We ran vdW-DF on CdCl2-type CdBr$_{2}$ and found that its unit cell volume (hexagonal axes, Z = 3) is 279.3 Å³.
When Zr2NiAl (P21/m) is calculated with DFT (r2SCAN), the unit cell volume is 141.2 Å³ and the number of formula units Z is 2.